Calculations on the Ca-Rh-Mg compound Ca2Rh2Mg (Immm, #71) with r2SCAN yield a conventional cell volume of 212.9 Å³ and a number of formula units Z of 2.

Calculations on ordered HgSe0.25S0.75 (P-43m, #215) with Stillinger-Weber (force field) yield a conventional cell volume of 206.8 Å³ and a number of atoms in the cell of 8.

Calculations on Ta2AsP (Imm2) with PBEsol yield a conventional cell volume (8 atoms) of 130.1 Å³.

With PET-OMat-S (machine-learned potential), we obtain for Cs3Cl2Br (P-3m1, #164) a conventional cell volume (6 atoms) of 278.2 Å³ and a volume per atom of 46.37 Å³.

With HSE12, we obtain for Sr2Hg4AlInSi2 (C2) a conventional cell volume of 479.8 Å³ and a number of formula units Z of 2.

With PBE, we obtain for CrB-type CaSi (Cmcm) a conventional cell volume (8 atoms) of 190.5 Å³.

Calculations on the Hf-Pt-Al compound HfPt3Al (C2/m, #12) with r2SCAN yield a conventional cell volume (20 atoms) of 327.2 Å³.

With r2SCAN, we obtain for Sc4Ir2Zn (R-3m) a conventional cell volume (hexagonal axes, 21 atoms) of 400.4 Å³.

Calculations on the Sr-Zn-Bi compound SrZnBi2 (Cmcm, #63) with r2SCAN+rVV10 yield a conventional cell volume (Z = 4) of 462.1 Å³.

With SevenNet-0 (machine-learned potential), we obtain for the Mg-Ti-Au compound MgTiAu4 (Cmmm, #65) a conventional cell volume of 212.5 Å³ and a number of atoms in the cell of 12.

Calculations on C11b MoSi2 with HSE06+D3 yield a conventional cell volume of 76.32 Å³ and a number of formula units Z of 2.

Calculations on Sc (Fm-3m) with LDA yield a conventional cell volume (4 atoms) of 89.44 Å³.

With r2SCAN+rVV10, we obtain for Na2SeI6 (R-3) a conventional cell volume (hexagonal axes) of 976.9 Å³, a number of atoms in the cell of 27 and a volume per atom of 36.18 Å³.

Calculations on the Zn-Cu compound ZnCu5 (P4/mmm, #123) with PBEsol yield a conventional cell volume (6 atoms) of 69.87 Å³.

Calculations on TaTiHf4Nb2Si8 (Cmmm, #65) with PBEsol yield a conventional cell volume of 512.5 Å³, a number of formula units Z of 2 and a volume per atom of 16.02 Å³.

With r2SCAN+rVV10, we obtain for the barium tin sulfide BaSnS2 (Cc, #9) a conventional cell volume of 471.4 Å³, a number of atoms in the cell of 16 and a volume per atom of 29.46 Å³.

Calculations on the rhenium chromium boride ReCrB2 (Amm2, #38) with HSEsol yield a conventional cell volume of 70.90 Å³ and a number of formula units Z of 2.

With r2SCAN+U+rVV10, we obtain for rhombohedral LaFeO3 a conventional cell volume (hexagonal axes, 30 atoms) of 361.5 Å³ and a volume per atom of 12.05 Å³.

Calculations on the lanthanum yttrium iron silicide La2YFe3Si6 (C2/m, #12) with PET-OMAD-S (machine-learned potential) yield a conventional cell volume of 408.9 Å³ and a number of atoms in the cell of 24.

Calculations on the barium ruthenium oxide BaRuO4 (I41/a, #88) with r2SCAN (remark: not the ground state) yield a conventional cell volume of 400.1 Å³ and a number of atoms in the cell of 24.

With r2SCAN, we obtain for the Y-Ni-Pt compound Y2NiPt (Pmn21, #31) a conventional cell volume (Z = 2) of 169.4 Å³.

Calculations on the Zr-Zn-In compound Zr6ZnIn (P4/mmm, #123) with r2SCAN yield a conventional cell volume of 171.0 Å³, a number of atoms in the cell of 8 and a volume per atom of 21.37 Å³.

With r2SCAN, we obtain for Ti2CN (R-3m) a conventional cell volume (hexagonal axes, 12 atoms) of 117.5 Å³ and a volume per atom of 9.795 Å³.

Calculations on TiSi (Fm-3m) with PET-OMAD-S (machine-learned potential) yield a conventional cell volume (Z = 4) of 127.0 Å³.